compound, space group, functional, result
RbGd(SO₄)₂·H₂O, "P2₁/c, #14", HSE06, theoretical least direct gap 7.40 eV
CdAg₂IBr₃, "P1, #1", HSE06, theoretical least direct gap 2.85 eV; theoretical band gap with spin-orbit coupling 2.69 eV; theoretical least direct gap with spin-orbit coupling 2.69 eV
IrMoSb4C6O6F26, P1, HSE06, theoretical least direct gap 2.26 eV
Fr2SnO3, Cmcm, HSE06, theoretical least direct gap 3.71 eV; theoretical band gap with spin-orbit coupling 3.66 eV; theoretical least direct gap with spin-orbit coupling 3.66 eV